DFT results

β-InSe, I_{Se} center, in the growth that favours it most by r2SCAN+rVV10 with HSE06 band edges (remark: further charges may be stable) => formation energy with Fermi level at valence band top (charge +1) 0.08 eV, formation energy with Fermi level at valence band top (charge 0) 1.26 eV, formation energy with Fermi level at valence band top (charge -1) 2.64 eV
Y2Te3 (space group R-3m), interstitial Li, in the growth that favours it most by r2SCAN+rVV10 with HSE06 band edges => formation energy with Fermi level at valence band top (charge +1) -0.76 eV, formation energy with Fermi level at valence band top (charge 0) 0.72 eV